{"compound": "KUAu2Sb2", "space_group": "P-3m1", "method": "r²SCAN+rVV10", "conventional cell volume [Å³]": 168.4, "number of atoms in the cell": 6}
{"compound": "Ru4NiPdAl4", "space_group": "Amm2", "method": "BEEF-vdW", "unit-cell volume (20 atoms) [Å³]": 274.0, "volume per atom [Å³]": 13.70}
{"compound": "Rb2NiHCl6", "space_group": "C2/m", "method": "r²SCAN+U+rVV10", "unit cell volume (Z = 2) [Å³]": 470.0}
{"compound": "PdGaGe", "space_group": "F-43m", "method": "DFT-r2SCAN", "unit-cell volume (12 atoms) [Å³]": 211.0}
{"compound": "RbAg2SbS4", "space_group": "P3221", "method": "DFT-r2SCAN", "unit cell volume (Z = 3) [Å³]": 645.4}
{"compound": "antiperovskite La3InN", "method": "r²SCAN+rVV10", "unit-cell volume [Å³]": 134.0, "number of atoms in the cell": 5, "volume per atom [Å³]": 26.81}
{"compound": "Mn2FeSi", "space_group": "Pmmm", "method": "PET-OMat-S (machine-learned potential)", "cell volume V (Z = 1) [Å³]": 43.79}
{"compound": "CdAgPO4", "space_group": "Cmcm", "method": "DFT-PBEsol", "unit cell volume (Z = 4) [Å³]": 346.2}
{"compound": "Tl2SnSb2S6", "space_group": "P-3", "method": "r²SCAN+rVV10", "unit cell volume [Å³]": 295.0, "number of atoms in the cell": 11}
{"compound": "Pd3Au6Sn", "space_group": "Cmmm", "method": "r²SCAN+rVV10", "volume of the conventional unit cell (20 atoms) [Å³]": 333.6, "volume per atom [Å³]": 16.68}
{"compound": "CdBi2O4", "space_group": "C2/m", "method": "DFT-r2SCAN", "cell volume [Å³]": 223.0, "number of atoms in the cell": 14}
{"compound": "Nb2Ni", "space_group": "Fmmm", "method": "DFT-PBEsol", "unit cell volume [Å³]": 180.7, "number of formula units Z": 4, "volume per atom [Å³]": 15.06}
{"compound": "La2LuScO6", "space_group": "P21/c", "method": "DFT-PBE", "cell volume (20 atoms) [Å³]": 284.6}
{"compound": "cubic CaZrO3", "space_group": "Pm-3m", "method": "r²SCAN+rVV10", "unit-cell volume [Å³]": 69.05, "number of atoms in the cell": 5, "volume per atom [Å³]": 13.81}
{"compound": "B2 ruthenium aluminide", "space_group": "Pm-3m", "method": "DFT-r2SCAN", "unit cell volume (Z = 1) [Å³]": 26.52, "volume per atom [Å³]": 13.26}
{"compound": "HfTeCl2", "space_group": "R3m", "method": "rev-vdW-DF2", "cell volume V (hexagonal axes, 12 atoms) [Å³]": 270.6, "volume per atom [Å³]": 22.55}